La4Sn3 [I-43d] by ab initio molecular dynamics (r2SCAN+rVV10, at a learned potential's melting point) => ΔH_fus (AIMD) 182.0 kJ/mol, volume expansion on melting ΔV/Vs 1.2 %, V_solid at the calculated melting point Tm (ab initio MD) 35.95 Å^3/atom, ρ_liq at the calculated Tm (AIMD) 5.94 g/cm³, average atomic diffusion coefficient in the melt at the calculated melting point (AIMD) 2.1 10⁻⁵ cm²/s, N(EF) of the liquid at the calculated Tm (AIMD) 0.90 per eV and atom
LaGe [Cmcm] by ab initio molecular dynamics (r2SCAN, at a learned potential's melting point) => ΔH_fus (AIMD) 38.6 kJ/mol, volume expansion on melting ΔV/Vs 6.4 %, V_solid at the calculated melting point Tm (ab initio MD) 29.21 Å^3/atom, ρ_liq at the calculated Tm (AIMD) 5.65 g/cm³, average atomic diffusion coefficient in the melt at the calculated melting point (AIMD) 1.3 10⁻⁵ cm²/s, N(EF) of the liquid at the calculated Tm (AIMD) 0.65 per eV and atom
orthorhombic Rh₂Sb [Pnma] by ab initio molecular dynamics (r2SCAN, at a learned potential's melting point) => ΔH_fus (AIMD) 56.1 kJ/mol, volume expansion on melting ΔV/Vs 6.5 %, V_solid at the calculated melting point Tm (ab initio MD) 17.06 Å^3/atom, ρ_liq at the calculated Tm (AIMD) 9.98 g/cm³, average atomic diffusion coefficient in the melt at the calculated melting point (AIMD) 1.1 10⁻⁵ cm²/s, N(EF) of the liquid at the calculated Tm (AIMD) 0.87 per eV and atom
TbCuSi2 [Cmcm] by ab initio molecular dynamics (r2SCAN, at a learned potential's melting point) => ΔH_fus (AIMD) 142.0 kJ/mol, volume expansion on melting ΔV/Vs 10.0 %, V_solid at the calculated melting point Tm (ab initio MD) 18.20 Å^3/atom, ρ_liq at the calculated Tm (AIMD) 5.78 g/cm³, average atomic diffusion coefficient in the melt at the calculated melting point (AIMD) 2.3 10⁻⁵ cm²/s, N(EF) of the liquid at the calculated Tm (AIMD) 0.43 per eV and atom
cubic CuIn₁₂La₄ [Im3̄m] by ab initio molecular dynamics (r2SCAN, at a learned potential's melting point) => ΔH_fus (AIMD) 296 kJ/mol, volume expansion on melting ΔV/Vs 7.9 %, V_solid at the calculated melting point Tm (ab initio MD) 28.25 Å^3/atom, ρ_liq at the calculated Tm (AIMD) 6.40 g/cm³, average atomic diffusion coefficient in the melt at the calculated melting point (AIMD) 2.2 10⁻⁵ cm²/s, N(EF) of the liquid at the calculated Tm (AIMD) 0.61 per eV and atom
trigonal NiSi₅ [P3̄m1], temperature: melting, phases: both by ab initio molecular dynamics (r2SCAN, at a learned potential's melting point) => ΔH_fus (AIMD) 232.2 kJ/mol, volume expansion on melting ΔV/Vs -5.3 %, ρ_liq at the calculated Tm (AIMD) 3.27 g/cm³, average atomic diffusion coefficient in the melt at the calculated melting point (AIMD) 5.9 10⁻⁵ cm²/s, N(EF) of the liquid at the calculated Tm (AIMD) 0.40 per eV and atom, V_solid at the calculated melting point Tm (ab initio MD) 17.78 Å^3/atom
cubic CaGePt [P2₁3], temperature: melting, phases: both by ab initio molecular dynamics (r2SCAN, at a learned potential's melting point) => ΔH_fus (AIMD) 66.9 kJ/mol, volume expansion on melting ΔV/Vs 0.60 %, ρ_liq at the calculated Tm (AIMD) 7.21 g/cm³, average atomic diffusion coefficient in the melt at the calculated melting point (AIMD) 1.3 10⁻⁵ cm²/s, N(EF) of the liquid at the calculated Tm (AIMD) 0.43 per eV and atom, V_solid at the calculated melting point Tm (ab initio MD) 23.48 Å^3/atom
monoclinic Ge₂Ru [C2/m] by ab initio molecular dynamics (r2SCAN, at a learned potential's melting point) => ΔH_fus (AIMD) 76.5 kJ/mol, volume expansion on melting ΔV/Vs 9.4 %, V_solid at the calculated melting point Tm (ab initio MD) 16.27 Å^3/atom, ρ_liq at the calculated Tm (AIMD) 7.66 g/cm³, average atomic diffusion coefficient in the melt at the calculated melting point (AIMD) 0.7 10⁻⁵ cm²/s, N(EF) of the liquid at the calculated Tm (AIMD) 0.50 per eV and atom
tetragonal CaGe₃Ni [I4mm] by ab initio molecular dynamics (r2SCAN, at a learned potential's melting point) => ΔH_fus (AIMD) 108.0 kJ/mol, volume expansion on melting ΔV/Vs 10.4 %, V_solid at the calculated melting point Tm (ab initio MD) 19.14 Å^3/atom, ρ_liq at the calculated Tm (AIMD) 4.98 g/cm³, average atomic diffusion coefficient in the melt at the calculated melting point (AIMD) 1.5 10⁻⁵ cm²/s, N(EF) of the liquid at the calculated Tm (AIMD) 0.46 per eV and atom